Computed values

Compound & Symmetry & Functional & Compression modulus [GPa] \\
\hline
rhombohedral Y$_{4}$Se$_{2}$S & R-3m & r2SCAN+rVV10 & 75 \\